r2SCAN + SOC run on triclinic CaZrGeO5 (P-1), electron transport finished: thermopower S with 1e+18 carriers/cm³ at 900 K = -570 uV/K, thermopower S with 1e+19 carriers/cm³ at 900 K = -373 uV/K, thermopower S with 1e+20 carriers/cm³ at 900 K = -187 uV/K, thermopower S with 1e+21 carriers/cm³ at 900 K = -61 uV/K
r2SCAN run on orthorhombic CrNi5Pt6 (Immm) finished: average Bader volume per Cr atom = 9.3 Å³, average Bader volume per Ni atom = 10.0 Å³, average Bader volume per Pt atom = 16.7 Å³
r2SCAN+rVV10 run on orthorhombic AmI3 (Cmcm) finished: magnetic moment at the Am site = 6.15 μB
r2SCAN+rVV10 run on La3YBi5 (P63/mcm) finished: elastic stiffness C11 = 102 GPa, elastic stiffness C12 = 44.7 GPa, elastic stiffness C13 = 30.9 GPa, elastic stiffness C33 = 101 GPa, elastic stiffness C44 = 26.7 GPa
r2SCAN shifted to the HSE06 gap + SOC run on orthorhombic BaSrCdBiAs (Cmc2_1) finished: calculated onset–gap separation (E_onset − E_gap) = 0.22 eV, absorption threshold for vertical transitions at α = 10 μm⁻¹ = 1.78 eV, direct absorption coefficient at 589 nm = 18 per μm, theoretical maximum power conversion efficiency of a 0.5 μm thick solar cell from direct absorption = 8.1 %
HSE06 run on orthorhombic Nb6Cu3Ag (Amm2), -0.75% isotropic strain within the (010) plane finished: V/N = 16.0 Å³ per atom
r2SCAN run on monoclinic Y2Co2Cu (C2/c) finished: bare plasma frequency ω_pl = 2.53 eV, root-mean-square Fermi velocity = 2.97 ×10⁵ m/s, ρ_0λ product = 24.3 ×10⁻¹⁶ Ω m², smallest principal plasma frequency = 2.01 eV, Drude plasma energy (maximum over directions) = 2.78 eV, product of bulk resistivity and mean free path (ρ_0λ) along the optimal axis = 20.3 ×10⁻¹⁶ Ω m²
TM run on tetragonal Li2Cu (I4/mmm), at the lattice parameters of Ag2Cu finished: near-Fermi-level density of states (DOS, window half-width ≈ 0.2 eV) = 0.406 states/eV per atom, mean magnitude of the group velocity on the Fermi surface = 6.486 10⁵ m/s
N12 run on (010)-oriented monoclinic CdHg2Te3 surface (Cc), slab thickness = 20.7 Å (remark: doubtful: it includes the strain energy of another functional's geometry) finished: surface energy σ = 0.13 J/m²
r2SCAN run on rhombohedral B2PSb (R3m), uniaxial strain ε = +2% along [11-20] finished: lowest zone-center optical phonon frequency (negative if imaginary) = 86.35 1/cm
r2SCAN+rVV10 run on orthorhombic MgGeN2(120) on top of tetragonal CaMoO4(101) finished: work of separation W_sep = 1.16 J/m², minimum distance across the interface d_min = 1.87 Å, potential step due to the interface dipole = 1.68 eV
r2SCAN+rVV10 run on BaSc15Te16 (P-3m1) finished: mass density = 5.60 g/cc, E_compound − E_competing phases = 59 meV per atom, crystal binding energy relative to isolated atoms = 4.62 eV/atom, DOS at the Fermi level = 0.66 per eV per atom
r2SCAN+U shifted to the HSE06 gap run on orthorhombic LiLuMnO3 (Cmcm) finished: long-wavelength limit of the optical refractive index n_∞ = 1.88, optical permittivity ε_opt = 3.53, real part of the complex refractive index at 589 nm = 1.93, long-wavelength birefringence = 0.194, optical birefringence at 589 nm = 0.207, Abbe number = 19
r2SCAN+rVV10 run on rhombohedral Li2BaMg2Ge2 (R-3m) finished: bulk elastic modulus = 41 GPa
r2SCAN with HSE06 band edges run on monoclinic LiBeN (P2_1/c), vacancy on the N sublattice finished: ZPL position for electron capture by a center of charge +2 = 2.97 eV, lattice relaxation energy for electron capture by the +2 charge state = 0.81 eV, mean phonon energy of the q → q − 1 electron-capture transition with q = +2 = 88 meV, lower bound to the Huang-Rhys S factor for electron capture at a centre in charge state +2 = 9.2, classical barrier height E_b for radiationless electron capture at defect charge +2 = 1.44 eV, peak emission energy E_em for electron capture at charge +2 (if radiative) = 2.16 eV
HSE06 run on Np3S5 (Pnma) finished: calculated direct band gap = 1.15 eV
GAM run on orthorhombic Ag2GeTe2S (Cmc2_1), pressure: 1 GPa finished: lowest zone-center optical phonon frequency (negative if imaginary) = 18.91 1/cm
OFR2 run on monoclinic CoNi3Al2 (Cm) finished: total magnetic moment per atom = 0.22 μ_B/atom
r2SCAN run on ZrPd2Zn3 (P6/mmm) finished: L* (CIELAB colour) = 77, a* (CIELAB colour) = 2, b* = -1, CIELAB chroma = 2
r2SCAN run on Cd3(BO3)2 (P-1) finished: nearest-neighbour B–O distance = 1.36 Å, nearest-neighbour Cd–O distance = 2.16 Å
r2SCAN with HSE06 band edges run on cubic Ba2ScSbO6 (Fm-3m), K-on-Ba substitution (remark: further charges may be stable) finished: ZPL position for electron capture by a center of charge 0 = 4.81 eV, lattice relaxation energy for electron capture by the 0 charge state = 0.76 eV, mean phonon energy of the q → q − 1 electron-capture transition with q = 0 = 56 meV, lower bound to the Huang-Rhys S factor for electron capture at a centre in charge state 0 = 13.6, classical barrier height E_b for radiationless electron capture at defect charge 0 = 5.39 eV, peak emission energy E_em for electron capture at charge 0 (if radiative) = 4.05 eV
r2SCAN, with independent particles run on SrAu2Ga2 (P4/nmm) finished: extinction coefficient κ of the film at a wavelength of 193 nm = 1.81, real part of the film's complex refractive index at 193 nm = 1.31
PBEsol run on hexagonal GeTe (P6_3/mmc) finished: lowest zone-center optical phonon frequency (negative if imaginary) = -57.54 1/cm
r2SCAN+U run on Sr2CoMnO6 (I4/mmm) finished: unscreened free-electron (Drude) plasma energy = 2.93 eV, minimum unscreened plasma energy over polarizations = 2.88 eV, solar absorptance of an opaque sample = 67 %, T_vis of a 10 nm film = 55 %, width of the hyperbolic region = 0.00 eV, absorptive part ε_2 of the interband dielectric function averaged from 800 to 2500 nm = 3.7
r2SCAN shifted to the HSE06 gap + SOC run on monoclinic Bi2WO4(TeO3)2 (C2/c) finished: absorption threshold for vertical transitions at α = 1 μm⁻¹ = 3.77 eV, calculated onset–gap separation (E_onset − E_gap) = 0.16 eV, absorption threshold for vertical transitions at α = 10 μm⁻¹ = 3.90 eV, direct absorption coefficient at 589 nm = 0.00 per μm, theoretical maximum power conversion efficiency of a 0.5 μm thick solar cell from direct absorption = 0.3 %
r2SCAN + SOC run on SrBiO3 (C2/c), electrons (remark: The undoped crystal's own electrons and holes change the coefficient by 10 μV/K or more up to 10¹⁸ per cm³ at 900 K, and the second set's often at heavier doping and lower temperature too. Those values hang on the gap, and on giving electrons and holes the same relaxation time. r2SCAN usually makes a gap too narrow. HSE06 gives these bands a gap of 1.29 eV) finished: maximum power factor per unit relaxation time (PF/τ) for Seebeck magnitudes ≥ 100 μV/K at 600 K = 17 ×10¹⁰ W/(m K² s)
r2SCAN run on orthorhombic CeMnSi2 (Cmcm) finished: bulk elastic modulus = 85 GPa
r2SCAN run on tetragonal SrGa2S4 (I422), for T = 300 K finished: κ_ph = 3.6 W/(m·K), lattice thermal conductivity without isotope scattering = 3.6 W/(m·K), κ_ph with boundary scattering for 100 nm grains = 2.7 W/(m·K), phononic thermal diffusivity = 2.3 mm²/s, volumetric specific heat at constant volume = 1.58 MJ/(m³ K), anharmonic linewidth/frequency (heat-capacity-weighted, %) = 2.5
r2SCAN run on trigonal Ti3CPN (P-3m1) finished: absorption cross section per unit volume of a small sphere in water from 400 to 700 nm = 18 μm²/μm³, absorption cross section per unit volume of a small sphere in water from 700 to 1350 nm = 4.4 μm²/μm³
r2SCAN run on tetragonal Zr2GeSiSe2 (P-4m2) finished: interband ε_2 at 0.5 eV = 59, interband ε_2 at 0.75 eV = 13, interband ε_2 at 1 eV = 9.9, interband ε_2 at 1.25 eV = 13, interband ε_2 at 1.5 eV = 12, interband ε_2 at 2 eV = 12
LDA run on rhombohedral Cu2Cr3TaS8 (R-3m), 120-degree spin ordering finished: total magnetic moment per atom = 0.00 μ_B/atom
r2SCAN+rVV10 run on 2H-SnS2 finished: G = 22.6 GPa, elastic modulus = 56.0 GPa, transverse contraction ratio = 0.24, mass density = 4.39 g/cc, bulk modulus B = 25.2 GPa, universal anisotropy index A^U = 5.4 [expt.: density 4.5 g/cm³ (288 to 298 K), bulk modulus 27.9 GPa]